Simulation summary

[r2SCAN] LaMnN2 [Pmmn]: conventional cell volume (Z = 2) = 108.3 Å³
[r2SCAN] As4Co6Ni [P-6m2]: unit cell volume = 135.5 Å³, number of atoms in the cell = 11
[MACE-MPA-0 (machine-learned potential)] Ga2InN3 [P3m1]: unit-cell volume (6 atoms) = 78.20 Å³, volume per atom = 13.03 Å³
[PBE+D3(BJ)] cadmium(II) chloride [R-3m]: conventional cell volume (hexagonal axes) = 225.1 Å³, number of formula units Z = 3
[HSE06] CmCd3O4 [Pm-3m]: cell volume (8 atoms) = 114.6 Å³
[r2SCAN+rVV10] AgBr6Hg2Pa [P-3m1]: cell volume (Z = 1) = 337.0 Å³
[rev-vdW-DF2] CuNb2Sb3 [P-4m2]: volume of the unit cell (6 atoms) = 122.8 Å³
[PET-OMat-S (machine-learned potential)] Al5CoTi2 [P4/mmm]: unit-cell volume (Z = 1) = 119.1 Å³
[r2SCAN+rVV10] InN3SiSn [P3m1]: volume of the unit cell = 82.56 Å³, number of formula units Z = 1, volume per atom = 13.76 Å³
[MEAM (force field)] CuPt [P-6m2]: cell volume (2 atoms) = 27.71 Å³
[SevenNet-0 (machine-learned potential)] AuInPd [R-3m]: volume of the unit cell (hexagonal axes, Z = 6) = 366.5 Å³
[PBEsol] Al2CuRh [P4/mmm]: unit-cell volume (4 atoms) = 52.18 Å³
[r2SCAN] Co7Ge6V4 [Im-3m] (remark: doubtful): unit cell volume (34 atoms) = 430.3 Å³, volume per atom = 12.66 Å³
[rev-vdW-DF2] Ba3Se7Th [Imm2]: unit cell volume (Z = 2) = 689.7 Å³, volume per atom = 31.35 Å³
[r2SCAN] Al2Lu6O [Fm-3m]: unit cell volume = 796.2 Å³, number of formula units Z = 4
[r2SCAN] scandium(III) telluride [R-3c]: unit-cell volume (hexagonal axes) = 915.6 Å³, number of atoms in the cell = 30
[r2SCAN] NaRhGeO4 [Pmc21]: unit cell volume (28 atoms) = 282.2 Å³
[HSEsol] Al4BaZn3 [P4/mmm]: cell volume (Z = 1) = 159.9 Å³
[r2SCAN0] barium zinc fluoride [Cmc2_1]: cell volume V (Z = 4) = 351.6 Å³, volume per atom = 14.65 Å³
[PBE] rutile stannic oxide [P4_2/mnm]: unit-cell volume = 76.98 Å³, number of formula units Z = 2
[r2SCAN+rVV10] Ge7Sb2Se10 [R-3m]: cell volume (hexagonal axes, 57 atoms) = 1390 Å³, volume per atom = 24.39 Å³
[PET-OMat-S (machine-learned potential)] As3Ba4La4Sb [Amm2]: unit cell volume = 848.7 Å³, number of formula units Z = 2
[revPBE+D3] Hg3SSeTe [P3m1]: volume of the conventional unit cell = 172.9 Å³, number of atoms in the cell = 6
[r2SCAN] cubic hafnia: volume of the conventional unit cell (Z = 4) = 129.5 Å³